Q: What does r²SCAN give for Ag<sub>7</sub>BiSe<sub>6</sub> [R3]?
A: The E<sub>F</sub>-referenced center of mass of the occupied Se 4p partial DOS is -2.61 eV.